Ir3Rh (P63/mmc) by HSEsol → DOS within ~0.4 eV of EF 0.790 states/eV per atom
Mg2RhIn3 (Pmma), neutral H interstitial, 24-atom cell by HSE → DOS within ~0.4 eV of EF 0.244 states/eV per atom
niobium disulfide (NbS2) (R-3m) by r²SCAN → DOS within ~0.4 eV of EF 0.513 states/eV per atom
Mg2Pt3Pd8 (P-1) by GGA-PBEsol → DOS within ~0.4 eV of EF 1.072 states/eV per atom